DFT results

According to r2SCAN, CsPuRuO6 (P-1, no. 2) has an electron mass (at 15° from the normal to the bc plane) of 0.85 m_e, an electron mass (at 12° from b) of 1.8 m_e and an electron mass (at 10° from the normal to the ab plane) of 4.6 m_e.
At the r2SCAN+rVV10 level, C6H14N4O4S (C2/c, no. 15) shows an electron mass (along a) of 1.2 m_e and an electron mass (along b) of 3.3 m_e.